{"compound": "Cu2GeS2Se", "space_group": "Imm2", "system": "biaxially strained by -1% in the (001) plane", "method": "r²SCAN", "lowest optical phonon at the zone centre (negative if imaginary) [cm⁻¹]": 68.37}
{"compound": "intermetallic Ba3LaAg4", "space_group": "P4/mmm", "method": "GGA-PBEsol", "lowest optical phonon at the zone centre (negative if imaginary) [cm⁻¹]": 26.86}